GeO6Sc2Zn (space group P-1, No. 2) was studied in r2SCAN+U, where its conventional cell volume (20 atoms) equals 222.2 Å³.
CrMn2Ni5 (space group I4/mmm, No. 139) was studied in MEAM (force field), where its conventional cell volume equals 182.6 Å³ and its number of atoms in the cell equals 16.
Within r2SCAN+rVV10, AcCu3 (space group Pnma, No. 62) is found to have a conventional cell volume of 294.9 Å³, a number of formula units Z of 4 and a volume per atom of 18.43 Å³.
trigonal AgC2N3 (space group P3121) was studied in PET-OMat-S (machine-learned potential) (remark: doubtful: it relaxed to a cell whose proportions differ from the given one's by over 8%), where its conventional cell volume (Z = 3) equals 330.1 Å³ and its volume per atom equals 18.34 Å³.
Ta3W2 (space group I4/mmm) was studied in EAM (force field), where its conventional cell volume (Z = 2) equals 170.2 Å³.
Within DFT-PBEsol, ZnO (space group F-43m) is found to have a conventional cell volume of 94.11 Å³ and a number of atoms in the cell of 8.
ZrGeO4 (space group P4/nbm) was studied in rigid-ion Morse (force field), where its conventional cell volume equals 124.6 Å³ and its number of formula units Z equals 2.
Ga5I6In (space group C2/m, No. 12) was studied in r2SCAN+rVV10, where its conventional cell volume equals 847.9 Å³, its number of atoms in the cell equals 24 and its volume per atom equals 35.33 Å³.
CoN2Sr2 (space group I4/mmm, No. 139) was studied in DFT (r2SCAN), where its conventional cell volume (Z = 2) equals 185.5 Å³.
cubic perovskite lanthanum manganese oxide was studied in DFT (r2SCAN), where its conventional cell volume (5 atoms) equals 59.25 Å³ and its volume per atom equals 11.85 Å³.
Cu2HgAlS4 (space group I-42m) was studied in DFT (r2SCAN), where its conventional cell volume (Z = 2) equals 316.5 Å³.
Within DFT (r2SCAN), Ti4WIr3 (space group P4/mmm) is found to have a conventional cell volume (Z = 1) of 120.8 Å³.
Within DFT-PBE, C5HfNNb3Ti2 (space group Cm, No. 8) is found to have a conventional cell volume of 263.9 Å³, a number of atoms in the cell of 24 and a volume per atom of 11.00 Å³.
Hg4STe3 (space group Fmm2, No. 42) was studied in PBE+D3(BJ), where its conventional cell volume equals 1011 Å³ and its number of formula units Z equals 4.
Ca2C (space group P42/mnm) was studied in r2SCAN+rVV10, where its conventional cell volume (Z = 2) equals 142.3 Å³ and its volume per atom equals 23.72 Å³.
Within rVV10, HfMo4Se10 (space group P-3m1, No. 164) is found to have a conventional cell volume of 328.8 Å³ and a number of atoms in the cell of 15.
Within r2SCAN+rVV10, LaSbS3 (space group P21/c) is found to have a conventional cell volume (Z = 4) of 513.8 Å³.
Within PET-OMat-S (machine-learned potential), GeSnTe4 (space group P-42c, No. 112) is found to have a conventional cell volume of 450.1 Å³ and a number of formula units Z of 2.
antiperovskite CSc3Sn was studied in DFT-PBEsol, where its conventional cell volume equals 90.18 Å³, its number of atoms in the cell equals 5 and its volume per atom equals 18.04 Å³.
Within PET-OMAD-S (machine-learned potential), InOF (indium oxide fluoride) (space group R-3m, No. 166) is found to have a conventional cell volume (hexagonal axes, Z = 6) of 213.7 Å³ and a volume per atom of 11.87 Å³.
BTeZr2 (space group P6_3/mmc, No. 194) was studied in DFT-PBEsol, where its conventional cell volume equals 149.6 Å³, its number of atoms in the cell equals 8 and its volume per atom equals 18.70 Å³.
Al4CuIr2 (space group R-3m, No. 166) was studied in DFT (r2SCAN), where its conventional cell volume (hexagonal axes, Z = 3) equals 306.7 Å³.
Ca4P2IBr (space group P2/m) was studied in DFT-PBEsol, where its conventional cell volume equals 220.7 Å³ and its number of formula units Z equals 1.
AgMoO3 (space group Pm-3m) was studied in DFT (r2SCAN), where its conventional cell volume equals 58.75 Å³ and its number of atoms in the cell equals 5.